Computed values

formula; symmetry; method; unit cell volume [Å³]; number of atoms in the cell
Sc2Te; I4/mmm; r²SCAN; 273.1; 12